Simulation summary

Ba8PdIn2 [C2/m]
functional: DFT-r2SCAN
energy above hull (E_hull): 42 meV per atom
energy of cohesion: 2.63 eV atom⁻¹
density of states at the Fermi energy: 0.42 per eV per atom
bare linear specific-heat coefficient γb: 10.8 mJ/(mol K²)
density: 4.87 g/cm^3

Sc3NiGe3 [C2/m]
functional: DFT-r2SCAN
energy above hull (E_hull): 4 meV per atom
energy of cohesion: 4.92 eV atom⁻¹
density of states at the Fermi energy: 0.44 per eV per atom
bare linear specific-heat coefficient γb: 7.21 mJ/(mol K²)
density: 5.56 g/cm^3

Cs2Zn3AcF12 [R-3m]
functional: DFT-r2SCAN
energy above hull (E_hull): 41 meV per atom
energy of cohesion: 4.10 eV atom⁻¹
density of states at the Fermi energy: 0.41 per eV per atom
bare linear specific-heat coefficient γb: 17.3 mJ/(mol K²)
density: 5.21 g/cm^3
formation energy with SOC: -2.993 eV atom⁻¹

Pd3Cu3B [Fd-3m]
functional: DFT-r2SCAN
energy above hull (E_hull): 0.0 meV per atom
energy of cohesion: 4.50 eV atom⁻¹
density of states at the Fermi energy: 0.25 per eV per atom
bare linear specific-heat coefficient γb: 4.13 mJ/(mol K²)
density: 10.02 g/cm^3

Mg2Pd3 [C2/m]
functional: DFT-r2SCAN
energy above hull (E_hull): 0.0 meV per atom
energy of cohesion: 3.80 eV atom⁻¹
density of states at the Fermi energy: 0.26 per eV per atom
bare linear specific-heat coefficient γb: 3.00 mJ/(mol K²)
density: 7.92 g/cm^3

Co2Ni2Ga [R-3m]
functional: DFT-r2SCAN
energy above hull (E_hull): 94 meV per atom
energy of cohesion: 4.43 eV atom⁻¹
density of states at the Fermi energy: 0.55 per eV per atom
bare linear specific-heat coefficient γb: 6.55 mJ/(mol K²)
density: 8.93 g/cm^3

Sr2MgCu3Sn4 [P-4m2]
functional: DFT-r2SCAN
energy above hull (E_hull): 36 meV per atom
energy of cohesion: 3.38 eV atom⁻¹
density of states at the Fermi energy: 0.37 per eV per atom
bare linear specific-heat coefficient γb: 8.8 mJ/(mol K²)
density: 6.16 g/cm^3
formation energy with SOC: -0.378 eV atom⁻¹

FeNiPd [I4mm]
functional: DFT-r2SCAN
energy above hull (E_hull): 70 meV per atom
energy of cohesion: 4.54 eV atom⁻¹
density of states at the Fermi energy: 0.65 per eV per atom
bare linear specific-heat coefficient γb: 4.56 mJ/(mol K²)
density: 9.70 g/cm^3

Sn5Sb4Te [Immm]
functional: r2SCAN+rVV10
energy above hull (E_hull): 18 meV per atom
energy of cohesion: 3.15 eV atom⁻¹
density of states at the Fermi energy: 0.38 per eV per atom
bare linear specific-heat coefficient γb: 9.1 mJ/(mol K²)
density: 6.94 g/cm^3
formation energy with SOC: -0.046 eV atom⁻¹

Sr2ZnSn3 [Pmm2]
functional: DFT-r2SCAN
energy above hull (E_hull): 77 meV per atom
energy of cohesion: 3.01 eV atom⁻¹
density of states at the Fermi energy: 0.39 per eV per atom
bare linear specific-heat coefficient γb: 5.52 mJ/(mol K²)
density: 5.43 g/cm^3
formation energy with SOC: -0.536 eV atom⁻¹

SrZn [Pm-3m]
functional: DFT-r2SCAN
energy above hull (E_hull): 39 meV per atom
energy of cohesion: 1.80 eV atom⁻¹
density of states at the Fermi energy: 0.66 per eV per atom
bare linear specific-heat coefficient γb: 3.10 mJ/(mol K²)
density: 4.34 g/cm^3

SnGeSe3 [P-31m]
functional: r2SCAN+rVV10
energy above hull (E_hull): 28 meV per atom
energy of cohesion: 3.47 eV atom⁻¹
density of states at the Fermi energy: 0.44 per eV per atom
bare linear specific-heat coefficient γb: 5.25 mJ/(mol K²)
density: 5.47 g/cm^3
formation energy with SOC: -0.340 eV atom⁻¹